Simulation summary

Formula & Space group & System & Method & Remark & Result \\
\hline
hafnium oxide & Pca2₁ & nickel atom occupying a hafnium lattice site (Ni_Hf) & r²SCAN with HSE06 band edges & further charges may be stable & ε(2+/1+) − E_v 0.87 eV; E_c − ε(2+/1+) 5.21 eV; ε(1+/0) − E_v 0.95 eV; E_c − ε(1+/0) 5.14 eV; ε(0/1-) − E_v 1.37 eV; E_c − ε(0/1-) 4.72 eV \\
beta-silicon nitride & P6₃/m & boron atom occupying a silicon lattice site neighboring interstitial hydrogen (B_Si–Hᵢ) & PBE0 & - & ε(0/2-) − E_v 4.50 eV \\